With LDA, we obtain for orthorhombic Cd3SSeTe (Imm2, orthorhombic) a compression modulus of 54 GPa.

Calculations on monoclinic Fe(OH)Br (C2/m, monoclinic) with r2SCAN+U+rVV10 yield a compression modulus of 41 GPa.

With PBEsol, we obtain for orthorhombic Fe5Pt4Ni7 (Pmmm, orthorhombic) a compression modulus of 230 GPa.

Calculations on trigonal Zr2Co3CuAl2 (P3m1, trigonal) with r2SCAN yield a compression modulus of 134 GPa.

Calculations on orthorhombic Sc2Rh5Ge (Pbam, orthorhombic) with r2SCAN yield a compression modulus of 194 GPa.

Calculations on tetragonal RbZn4P3 (P4/mmm, tetragonal) with r2SCAN+rVV10 yield a compression modulus of 46 GPa.

Calculations on orthorhombic TlCuHfS3 (Cmcm, orthorhombic) with r2SCAN yield a compression modulus of 48 GPa.

Calculations on triclinic Zn2Sn2AsBi2Sb (P1, triclinic) with SevenNet-l3i5 (machine-learned potential) yield a compression modulus of 38 GPa.

With r2SCAN+rVV10, we obtain for B-V2O5 (C2/c) a compression modulus of 142 GPa. Experimentally, V2O5 (Pmmn) has a bulk modulus of 50 GPa.

Calculations on tetragonal NbRh4Si2 (P42/mnm, tetragonal) with r2SCAN yield a compression modulus of 228 GPa.

With PBEsol, we obtain for orthorhombic VCr2InB4 (Pmmm, orthorhombic) a compression modulus of 220 GPa.

With r2SCAN, we obtain for tetragonal LaAg2In2 (I4/mmm, tetragonal) a compression modulus of 71 GPa.

With r2SCAN, we obtain for tetragonal MoNi9Zn2 (P4/mmm, tetragonal) a compression modulus of 211 GPa.

With r2SCAN, we obtain for orthorhombic WMnRhIr (Pmmm, orthorhombic) a compression modulus of 239 GPa.

With r2SCAN, we obtain for α-Rb2Al2O(BO3)2 a compression modulus of 38 GPa.

With r2SCAN+rVV10, we obtain for Li2HfP2 (P-4m2) a compression modulus of 59 GPa.

Calculations on rhombohedral Y2GeS (R-3m, rhombohedral) with r2SCAN yield a compression modulus of 75 GPa.

With r2SCAN, we obtain for triclinic La4Bi2O9 (P1, triclinic) a compression modulus of 57 GPa.

Calculations on orthorhombic PdNi2AgCu2 (Cmmm, orthorhombic) with PBEsol yield a compression modulus of 135 GPa.

With SevenNet-0+D3(BJ) (machine-learned potential), we obtain for hexagonal Ga4Se3S (P63mc, hexagonal) a compression modulus of 28 GPa.

With r2SCAN, we obtain for β-MnS a compression modulus of 60 GPa. In experiments on MnS (Fm-3m), the bulk modulus is 72 GPa.

Calculations on Cr3AsN (I4/mcm) with r2SCAN yield a compression modulus of 153 GPa.

With r2SCAN, we obtain for triclinic Ti5Cr2C7 (P-1, triclinic) a compression modulus of 257 GPa.

With r2SCAN, we obtain for orthorhombic V2CoRh6 (Fmmm, orthorhombic) a compression modulus of 248 GPa.

With r2SCAN, we obtain for tetragonal YCoSi3 (I4mm, tetragonal) a compression modulus of 132 GPa.

Calculations on rhombohedral InSCl (R3m, rhombohedral) with rev-vdW-DF2 yield a compression modulus of 24 GPa.

Calculations on triclinic C8H10Cd2N4O10S (P-1, triclinic) with r2SCAN+rVV10 yield a compression modulus of 22 GPa.

Calculations on monoclinic Ca3Ag2Ga4 (C2/m, monoclinic) with r2SCAN yield a compression modulus of 54 GPa.

Calculations on orthorhombic MoPt2Ge2Si (Pmc21, orthorhombic) with r2SCAN yield a compression modulus of 187 GPa.

Calculations on orthorhombic TbFe(CN)6·4H2O (Cmcm, orthorhombic) with r2SCAN+rVV10 yield a compression modulus of 39 GPa.

With r2SCAN, we obtain for monoclinic LiGaCl4 (P21/c, monoclinic) a compression modulus of 10 GPa.

With r2SCAN, we obtain for CaPt2ZnAl (I-4m2) a compression modulus of 108 GPa.